DFT results

| Crystal | Symmetry | System | Functional | Frequency at 50% cumulative lattice thermal conductivity [cm⁻¹] | Frequency at 90% cumulative lattice thermal conductivity [cm⁻¹] |
|---|---|---|---|---|---|
| gamma-yttrium disilicate | - | for T = 600 K | r²SCAN | 70 | 317 |
| DyBi2O4I | P4/mmm | at 600 K | r²SCAN | 63 | 306 |